DFT results

(211) tetragonal Cu$_2$BeSnTe$_4$ surface [#82] by r²SCAN+rVV10 (remark: may be polar) => E$_{surf}$ 0.58 J/m^2
trigonal ScAgTe$_2$ [#156] by AM05 => calculated E$_g$ (direct) 0.878 eV
LaSb3Se6 [P21/m] by HSEsol => mean atomic volume 28.3 Å³/atom
monoclinic LaMoN$_3$ [#15], conduction-band electrons by r²SCAN+SOC => thermoelectric power (TEP) at room temperature with doping of 1e+18 per cubic centimetre -689 μV K⁻¹, thermoelectric power (TEP) at room temperature with doping of 1e+19 per cubic centimetre -491 μV K⁻¹, thermoelectric power (TEP) at room temperature with doping of 1e+20 per cubic centimetre -296 μV K⁻¹, thermoelectric power (TEP) at room temperature with doping of 1e+21 per cubic centimetre -114 μV K⁻¹
hexagonal Nb$_2$Co$_3$Zn [#194] by r2SCAN meta-GGA => magnitude of the Co quadrupole coupling constant 14.6 MHz, highest Co NQR frequency 3.03 MHz, principal EFG component V$_{zz}$ at the Zn site -2.31 ×10²¹ V/m², EFG asymmetry (Zn) 0.00, magnitude of the Zn quadrupole coupling constant 6.81 MHz, highest Zn NQR frequency 2.04 MHz
PbTiO3 [P21/m] by DFT (PBEsol) => ΔE$_f$ -2.36 eV per atom; vs measured: PbTiO3 (macedonite, P4mm): formation enthalpy -1198.7 kJ/mol (298.15 K)
(001) orthorhombic BaAcSiO$_3$N surface [#62] by the study of adsorption in HSE06 (starting from r²SCAN's structures) (remark: at this coverage) => DFT-HSE06 adsorption energy of atomic hydrogen 0.42 eV
orthorhombic Nb$_4$PTe$_4$ [#55] by r²SCAN+rVV10 => mean Bader effective charge Q$_B$ of Nb 1.04 e, mean Bader effective charge Q$_B$ of P -1.40 e, mean Bader effective charge Q$_B$ of Te -0.69 e